First-principles data

With r2SCAN with HSE06 band edges, we obtain for a substitutional I impurity at the Te site (I_Te) in Pt1 Sn1 Te1 [Pca21] (under the most favorable growth conditions for the defect) (remark: further charges may be stable) a defect formation enthalpy with the Fermi energy at midgap of 1.12 eV.
Calculations on valence-band holes in Al3 As4 Ga1 [P-43m] with r2SCAN + spin-orbit coupling yield a thermopower S with 1e+18 carriers/cm³ at 600 K of 603 uV/K, a thermopower S with 1e+19 carriers/cm³ at 600 K of 406 uV/K, a thermopower S with 1e+20 carriers/cm³ at 600 K of 222 uV/K and a thermopower S with 1e+21 carriers/cm³ at 600 K of 92 uV/K.
Calculations on Lu2 Nb1 Se8 Ta1 [C2] with r²SCAN yield an average volume per atom of 24 Å³/atom.
With r²SCAN, we obtain for Y2AuAl6Ge4 [R-3m] a Vzz at the Y nucleus of -0.12 ×10²¹ V/m² and an EFG asymmetry parameter η at the Y site of 0.00.
Calculations on Ag1 Al2 Sc3 [P4/mmm] with r²SCAN yield a G of 37.2 GPa, a Young's modulus of 97.0 GPa, a ν of 0.30, a D_calc of 4.20 g/cm3, a bulk modulus (K) of 82.4 GPa and an AU of 6.4.
Calculations on Ca3 La1 Pt4 [P4/mmm] with r²SCAN yield a theoretical bandgap energy of 0.0 eV.
With r²SCAN, we obtain for Y4NiBi [P21/m] a formation energy of -0.5 eV atom⁻¹.
Calculations on magnesium metaphosphate [C2/c] with r²SCAN yield an average volume per atom of 12 Å³/atom.
With HSE06, we obtain for Mg1 Pd2 Sn1 [Fm-3m] an average volume per atom of 17 Å³/atom.
Calculations on Al1 Cr2 V3 [P4/mmm] with r²SCAN yield a magnitude of e²qQ/h at the Al site of 4.27 MHz and a highest-frequency Al NQR line of 1.28 MHz.
With r²SCAN, we obtain for Bi1 Ge2 Sc6 Se3 [C2/m] an unscreened Drude plasma energy of 2.98 eV, a lowest of the three principal unscreened plasma energies of 2.80 eV, a lowest plasmon energy of 17.02 eV, a solar absorptance αs (opaque) of 58 %, a fraction of daylight transmitted by a 10-nm-thick film of 34 % and a width of the energy range where the principal components of Re ε differ in sign of 0.00 eV.
Calculations on In1 Ni6 Zn1 [P4/mmm] with r²SCAN yield a formation energy of -0.1 eV atom⁻¹.